Computed values

According to r2SCAN, La2CoZnN (space group P4/mmm) has a colour CIELAB (L*) of 79, a colour CIELAB (a*) of -1, a colour CIELAB (b*) of 2 and a colour CIELAB (C*) of 2.
According to r2SCAN, Sc2RuSi2 (space group P4/mbm) has a colour CIELAB (L*) of 74, a colour CIELAB (a*) of 2, a colour CIELAB (b*) of -4 and a colour CIELAB (C*) of 4.
At the r2SCAN level, Ti6CO2 (space group Pnnm) shows a colour CIELAB (L*) of 75, a colour CIELAB (a*) of -1, a colour CIELAB (b*) of 2 and a colour CIELAB (C*) of 2.
According to r2SCAN, InPd<sub>5</sub> (space group P-62m) has a colour CIELAB (L*) of 82, a colour CIELAB (a*) of 0.00, a colour CIELAB (b*) of 4 and a colour CIELAB (C*) of 4.
According to r2SCAN, ordered Mg<sub>0.75</sub>Zn<sub>0.25</sub>Au (space group P4/mmm) has a colour CIELAB (L*) of 94, a colour CIELAB (a*) of 0.00, a colour CIELAB (b*) of 0.00 and a colour CIELAB (C*) of 0.00.
According to r2SCAN, Ir<sub>2</sub>Y<sub>3</sub>Si<sub>3</sub> (space group Cmcm) has a colour CIELAB (L*) of 71, a colour CIELAB (a*) of 1, a colour CIELAB (b*) of 2 and a colour CIELAB (C*) of 3.
According to r2SCAN, IrRh<sub>6</sub>Sc (space group P4/mmm) has a colour CIELAB (L*) of 90, a colour CIELAB (a*) of 0.00, a colour CIELAB (b*) of 5 and a colour CIELAB (C*) of 5.
At the r2SCAN level, In<sub>2</sub>Rh<sub>2</sub>Ca (space group P4/mbm) shows a colour CIELAB (L*) of 74, a colour CIELAB (a*) of 1, a colour CIELAB (b*) of 5 and a colour CIELAB (C*) of 5.
At the r2SCAN level, HgPd<sub>3</sub>H (space group Pm-3m) shows a colour CIELAB (L*) of 79, a colour CIELAB (a*) of 1, a colour CIELAB (b*) of 3 and a colour CIELAB (C*) of 3.
At the r2SCAN level, AlCu<sub>2</sub>Ba (space group P6<sub>3</sub>/mmc) shows a colour CIELAB (L*) of 83, a colour CIELAB (a*) of -4, a colour CIELAB (b*) of 23 and a colour CIELAB (C*) of 23.
At the r2SCAN+rVV10 level, Y<sub>4</sub>Sr<sub>2</sub>Sb<sub>3</sub>N<sub>2</sub> (space group I4/mmm) shows a colour CIELAB (L*) of 61, a colour CIELAB (a*) of 2, a colour CIELAB (b*) of -5 and a colour CIELAB (C*) of 5.
According to r2SCAN, Ni<sub>8</sub>Mn (space group I4/mmm) has a colour CIELAB (L*) of 84, a colour CIELAB (a*) of -2, a colour CIELAB (b*) of 2 and a colour CIELAB (C*) of 3.
At the r2SCAN level, AlZn (space group Cm) shows a colour CIELAB (L*) of 91, a colour CIELAB (a*) of -2, a colour CIELAB (b*) of -5 and a colour CIELAB (C*) of 6.
According to r2SCAN+U, IrMnO<sub>4</sub> (space group I4<sub>1</sub>md) has a colour CIELAB (L*) of 58, a colour CIELAB (a*) of -3, a colour CIELAB (b*) of -4 and a colour CIELAB (C*) of 5.
According to r2SCAN, Ga<sub>2</sub>V<sub>2</sub>Ta (space group P4/mbm) has a colour CIELAB (L*) of 77, a colour CIELAB (a*) of 1, a colour CIELAB (b*) of 1 and a colour CIELAB (C*) of 1.
According to r2SCAN, Bi<sub>2</sub>Pd<sub>4</sub>Ca (space group P4<sub>2</sub>/mnm) has a colour CIELAB (L*) of 81, a colour CIELAB (a*) of 3, a colour CIELAB (b*) of 9 and a colour CIELAB (C*) of 9.